DFT results

Compound & Space group & Method & Re εr at 633 nm wavelength & Imaginary permittivity ε″ at 633 nm \\
\hline
NbTi2Sc & P4/mmm & r2SCAN meta-GGA & 0.48 & 18 \\
ZnNb4 & C2/m & r2SCAN meta-GGA & -8.5 & 26 \\